## YbAu2In4 (P21/m)
r2SCAN results
E_above_hull: 8 meV atom⁻¹
cohesive energy per atom: 3.13 eV per atom
N(EF): 0.39 per eV per atom
γ_bare: 6.51 mJ/(mol K²)
calculated density: 10.64 g/cm³
energy of formation including the spin-orbit interaction: -0.501 eV per atom

## rhombohedral Cu1 Fe4 La3 O15 Sr2 (R-3m)
r2SCAN+U results
E_above_hull: 17 meV atom⁻¹
N(EF): 0.09 per eV per atom
γ_bare: 5.0 mJ/(mol K²)
calculated density: 6.38 g/cm³

## Ba2Pd6GeB (R-3m)
r2SCAN results
E_above_hull: 39 meV atom⁻¹
cohesive energy per atom: 4.45 eV per atom
N(EF): 0.53 per eV per atom
γ_bare: 12.4 mJ/(mol K²)
calculated density: 8.51 g/cm³

## A15 Zr3Sn (Pm-3n)
r2SCAN results
vib. entropy (50 K): 18.8 J/(mol K)
vib. entropy (100 K): 59.2 J/(mol K)
vib. entropy (200 K): 118.4 J/(mol K)
vib. entropy (298 K): 156.4 J/(mol K)
vib. entropy (600 K): 224.8 J/(mol K)
vib. entropy (1000 K): 275.6 J/(mol K)

## monoclinic I1 Nb1 S4 (C2/c)
r2SCAN+rVV10 results
E_above_hull: 16 meV atom⁻¹
cohesive energy per atom: 4.06 eV per atom
N(EF): 0.07 per eV per atom
γ_bare: 1.02 mJ/(mol K²)
calculated density: 3.73 g/cm³
energy of formation including the spin-orbit interaction: -0.642 eV per atom

## tetragonal As1 O8 V1 Y2 (I-4m2)
PBEsol results
⟨ε∞⟩: 3.970
direction-averaged CLTE at 300 K: 3.942 ×10⁻⁶ K⁻¹
mean Gruneisen parameter ⟨γ⟩ (300 K): 0.677
isobaric heat capacity at 300 K: 223.4 J/(mol K)
entropy S at T = 298.15 K: 230.2 J/(mol K)
n∞ (orientational average): 1.992

## tetragonal Ge1 Rh4 V1 Zn2 (P4/mmm)
r2SCAN results
E_above_hull: 27 meV atom⁻¹
cohesive energy per atom: 4.68 eV per atom
N(EF): 0.28 per eV per atom
γ_bare: 5.36 mJ/(mol K²)
calculated density: 10.27 g/cm³

## rhombohedral La2 Ni1 O6 Zn1 (R-3)
r2SCAN+U, harmonic, at constant volume results
r2SCAN+U harmonic constant-volume heat capacity at 298 K: 200 J/(mol K)